First-principles data

According to r²SCAN, AuNa5Cl4 (space group C2/m) has a conventional cell volume of 454.9 Å³, a number of atoms in the cell of 20 and a volume per atom of 22.75 Å³.

At the rev-vdW-DF2 level, rock-salt HfC (space group Fm-3m) shows a unit cell volume (8 atoms) of 99.52 Å³.

According to GGA-PBEsol, Fe2Mn4GeSi (space group P-4m2) (remark: doubtful) has a volume of the unit cell of 86.97 Å³, a number of atoms in the cell of 8 and a volume per atom of 10.87 Å³.

At the r2SCAN+D4 level, tetragonal magnesium fluoride shows a cell volume (Z = 2) of 64.64 Å³.

According to r²SCAN, 2H delafossite cuprous aluminate has a unit cell volume (8 atoms) of 79.04 Å³.

According to rev-vdW-DF2, SnHfS3Se (space group Cm) has a volume of the conventional unit cell of 284.2 Å³, a number of formula units Z of 2 and a volume per atom of 23.68 Å³.

At the GGA-PBE level, palladium (space group Fm-3m) shows a unit cell volume (4 atoms) of 61.23 Å³.

According to r²SCAN, Cs8Mg4MoO4(SeO4)7·24H2O (space group P1) has a unit-cell volume (Z = 1) of 1541 Å³ and a volume per atom of 12.43 Å³.

At the rev-vdW-DF2 level, ScNi6AsP3 (space group P-6m2) shows a cell volume V of 136.4 Å³ and a number of formula units Z of 1.

At the r²SCAN level, Al4BN4P (space group R3m) shows a conventional cell volume (hexagonal axes, 30 atoms) of 324.8 Å³.

At the WC level, CsCu2F3 (space group Cmcm) shows a cell volume V (Z = 4) of 392.9 Å³.

At the PET-MAD-S 1.6 (machine-learned potential) level, ZrCu2Ga (space group P63/mmc) shows a cell volume (Z = 2) of 121.0 Å³ and a volume per atom of 15.12 Å³.

At the HSE06+D3(BJ) level, C12H6Se6 (space group C2/c) shows a cell volume of 1413 Å³ and a number of atoms in the cell of 96.

According to LDA, ZrIn2MgN4 (space group I-42m) has a volume of the conventional unit cell (16 atoms) of 233.1 Å³.

According to HSE, rubidium tetrathioarsenate (space group I-43m) has a unit cell volume (16 atoms) of 522.2 Å³.

According to GGA-PBE, NbPO5 (space group P4/nmm) has a unit cell volume of 176.1 Å³, a number of atoms in the cell of 14 and a volume per atom of 12.58 Å³.